Computed values

Calculations on DyYF6 in P321, #150 with HSE06 yield a unit-cell volume (Z = 3) of 276.5 Å³. Calculations on ScInSiGeO7 in P1, #1 with r2SCAN yield a unit cell volume of 134.5 Å³ and a number of atoms in the cell of 11. With r2SCAN, we obtain for V3ReC3 in I-43m, #217 a unit cell volume of 556.6 Å³ and a number of atoms in the cell of 56. Calculations on Hf4Al in I4/m, #87 with r²SCAN-L yield a cell volume (Z = 2) of 208.6 Å³. Calculations on LaTi2Ga4 in I4/mmm, #139 with r2SCAN yield a conventional cell volume (Z = 2) of 263.5 Å³. With r²SCAN+rVV10, we obtain for AgAsSe2 in R3m, #160 a unit-cell volume (hexagonal axes) of 277.9 Å³ and a number of atoms in the cell of 12. With r²SCAN+rVV10, we obtain for KAs4O6I in P6/mmm, #191 a cell volume (Z = 1) of 217.2 Å³ and a volume per atom of 18.10 Å³. Calculations on Y2ZnGeO6 in P-1 with r2SCAN yield a cell volume V (Z = 2) of 269.6 Å³. Calculations on Li2BeB in F-43m, #216 with PBE yield a volume of the conventional unit cell of 138.2 Å³ and a number of formula units Z of 4. With PBE, we obtain for hexagonal diamond Sn a volume of the unit cell of 146.6 Å³ and a number of atoms in the cell of 4. With r²SCAN+rVV10, we obtain for Zr(CO3)2 in P21/c, #14 a cell volume (18 atoms) of 223.6 Å³. Calculations on PbCd2Cl6 in P-31m with r²SCAN+rVV10 yield a conventional cell volume (Z = 1) of 242.0 Å³. Calculations on CoPt6Ge in Fmmm, #69 with r2SCAN yield a unit cell volume of 474.9 Å³, a number of atoms in the cell of 32 and a volume per atom of 14.84 Å³. Calculations on YInB2N4 in P2/m, #10 with PBEsol yield a cell volume V (Z = 1) of 105.0 Å³. Calculations on W3PtC2 in P-6m2, #187 with r2SCAN yield a unit cell volume (Z = 2) of 145.7 Å³ and a volume per atom of 12.14 Å³. With r2SCAN, we obtain for PbLaRhTiO6 in Pc, #7 a volume of the conventional unit cell of 244.6 Å³ and a number of atoms in the cell of 20. Calculations on TaSi2P2SeS in Pnma, #62 with r2SCAN yield a unit cell volume of 607.3 Å³, a number of formula units Z of 4 and a volume per atom of 21.69 Å³. Calculations on W2N in I41/amd, #141 with PET-OMAD-S (machine-learned potential) yield a cell volume V (12 atoms) of 143.5 Å³. Calculations on IrPt2Zn6 in C2/m with r2SCAN yield a volume of the conventional unit cell (18 atoms) of 252.7 Å³. Calculations on Zn2HfSiO6 in R3 with PBEsol yield a cell volume V (hexagonal axes) of 299.8 Å³ and a number of atoms in the cell of 30. With PBE, we obtain for In3Na5O4 in C2/m a cell volume (24 atoms) of 449.0 Å³. With SevenNet-l3i5 (machine-learned potential), we obtain for MgHgZn2Se2S2 in Cm, #8 a cell volume of 388.8 Å³ and a number of formula units Z of 2. With r²SCAN+rVV10, we obtain for KAg2NbBr8 in P-1 a cell volume V (12 atoms) of 364.3 Å³. Calculations on TaNb2CN2 in P3m1, #156 with MACE-MPA-0 (machine-learned potential) yield a cell volume V of 67.07 Å³, a number of formula units Z of 1 and a volume per atom of 11.18 Å³.